Simulation summary

At the SevenNet-0 (machine-learned potential) level, BeZnS2 [P3m1] shows a lowest optical phonon at the zone centre (negative if imaginary) of 113.0 cm⁻¹.
At the PBEsol+U level, CdZnTe2 [P-4m2] shows a lowest optical phonon at the zone centre (negative if imaginary) of 44.94 cm⁻¹.